Calculated properties

* CsLiCdO₂ (P1̄): SevenNet-l3i5 (machine-learned potential) unit-cell volume 184.4 Å³, number of atoms in the cell 10
* NaH4AsO5 (P21/m): SevenNet-0+D3(BJ) (machine-learned potential) unit-cell volume (Z = 2) 228.0 Å³
* WMoS₆ (Amm2): rVV10 unit-cell volume 367.0 Å³, number of atoms in the cell 16
* Nb₂W₃C₂N₃ (P6̄m2): MACE-MPA-0 (machine-learned potential) unit-cell volume 104.4 Å³, number of formula units Z 1
* InTe (P-6m2): PBE+D4 unit-cell volume (Z = 4) 283.7 Å³
* Zn4Ga5Al2 (C2/m): DFT-r2SCAN unit-cell volume 375.1 Å³, number of atoms in the cell 22
* MgFe₂O(PO₄)₂ (Pnma): r²SCAN+U unit-cell volume (56 atoms) 636.7 Å³
* NiAs-type PtSn: DFT-PBEsol unit-cell volume (4 atoms) 80.13 Å³
* SrNa₂SiS₃Se (Cm): PET-MAD-S 1.6 (machine-learned potential) unit-cell volume 367.9 Å³, number of atoms in the cell 16
* Na2PdH4 (I4/mmm): r²SCANh unit-cell volume (Z = 2) 180.9 Å³, volume per atom 12.92 Å³
* PdAu₅ (C2/m): DFT-PBEsol unit-cell volume (Z = 2) 198.4 Å³
* L10 NiPd (P4/mmm): DFT-PBEsol unit-cell volume (2 atoms) 25.31 Å³
* LTT Nd₂NiO₄: r²SCAN+U unit-cell volume (Z = 4) 368.5 Å³, volume per atom 13.16 Å³
* Y5Fe2O12 (C2): r²SCAN+U unit-cell volume (38 atoms) 480.7 Å³, volume per atom 12.65 Å³
* B2 AlCo (Pm-3m): DFT-PBE unit-cell volume (2 atoms) 23.19 Å³
* Y₂Ru₃Ni (R3̄m): DFT-PBEsol unit-cell volume (hexagonal axes, Z = 3) 298.5 Å³
* gamma-CuBr (F4̄3m): SevenNet-0 (machine-learned potential) unit-cell volume (8 atoms) 184.9 Å³
* V₃Ni₅Pt₄ (I4̄m2): DFT-r2SCAN unit-cell volume 304.1 Å³, number of atoms in the cell 24
* Ta₂Ti₃WMo₁₀ (Pmmm): EAM (force field) unit-cell volume 258.8 Å³, number of atoms in the cell 16, volume per atom 16.18 Å³
* Ti₂F (R3̄m): DFT-r2SCAN unit-cell volume (hexagonal axes) 120.7 Å³, number of formula units Z 3
* RuNbO₄ (I4₁md): DFT-r2SCAN unit-cell volume 268.3 Å³, number of atoms in the cell 24
* Y2ZnPd3 (R-3m): HISS unit-cell volume (hexagonal axes) 338.2 Å³, number of atoms in the cell 18, volume per atom 18.79 Å³
* CaBeOsO₅ (C2/c): DFT-r2SCAN unit-cell volume (32 atoms) 355.2 Å³
* ZnB₂Se₄ (I4̄): r²SCAN+rVV10 unit-cell volume (Z = 2) 258.3 Å³
* orthorhombic CaGe₂O₅: rigid-ion Morse (force field) unit-cell volume (32 atoms) 353.2 Å³, volume per atom 11.04 Å³
* La13Bi11O24Se12 (Amm2): DFT-HSE06 unit-cell volume (Z = 2) 2334 Å³
* gray As (R3̄m): LAK (remark: it relaxed far from the starting structure) unit-cell volume (hexagonal axes, 6 atoms) 176.3 Å³, volume per atom 29.39 Å³
* CdAlAsS (R3m): DFT-HSE06 unit-cell volume (hexagonal axes, Z = 3) 287.2 Å³
* La₂Cr₂O₃Te₂ (I4/mmm): DFT-r2SCAN (remark: not the ground state) unit-cell volume (18 atoms) 355.3 Å³
* Li3YI6 (C2): DFT-r2SCAN unit-cell volume (Z = 2) 688.0 Å³
* Mo₅NiP₂ (P4̄): r²SCAN+rVV10 unit-cell volume 882.6 Å³, number of atoms in the cell 64, volume per atom 13.79 Å³
* Zr₂Co₂Sn (P4/mbm): DFT-r2SCAN unit-cell volume (Z = 2) 167.6 Å³